Computed values

formula, symmetry, functional, result
monoclinic Ti3Pb2O8, "C2/m, #12", r2SCAN+rVV10, volume of the conventional unit cell (26 atoms) 354.1 Å³
tetragonal TaN, "I41md, #109", r²SCAN, unit cell volume 86.58 Å³; number of formula units Z 4
monoclinic UBiO4, "C2/c, #15", r²SCAN, unit cell volume (Z = 4) 331.9 Å³
FeSe4, C2/m, PET-OMat-S (machine-learned potential), unit-cell volume (10 atoms) 201.4 Å³; volume per atom 20.14 Å³
triclinic In3O5, "P1, #1", r²SCAN, unit-cell volume 531.6 Å³; number of atoms in the cell 40
monoclinic NbNaTeS, "P21/m, #11", r²SCAN, conventional cell volume (Z = 2) 175.8 Å³
hexagonal Al2PdPtZr2, "P-6m2, #187", r²SCAN, unit cell volume (6 atoms) 103.3 Å³
Sb4Te3, R-3m, r2SCAN+D4, unit-cell volume (hexagonal axes) 656.0 Å³; number of formula units Z 3
orthorhombic Cs2H4AsP, "Imm2, #44", PET-OMat-S+D3(BJ) (machine-learned potential), cell volume 356.2 Å³; number of formula units Z 2; volume per atom 22.26 Å³
tetragonal ordered Sr2.5Ca0.5GeO, "I4/mmm, #139", MACE-MPA-0 (machine-learned potential), volume of the unit cell 500.0 Å³; number of atoms in the cell 20
tetragonal Al4Ni3Fe, "P4/mmm, #123", GGA-PBEsol, volume of the conventional unit cell (8 atoms) 93.16 Å³
orthorhombic Al6Ag6WMoTi2, "Fmmm, #69", PET-OMAD-S (machine-learned potential), unit cell volume 1020 Å³; number of formula units Z 4